First-principles data

TiAg in I41/amd by HSE06 (remark: another spin order may be lower) -> total magnetic moment 1.86 μB per formula unit
Lu2InH2 in No. 139 by r²SCAN -> total magnetic moment 0.00 μB per formula unit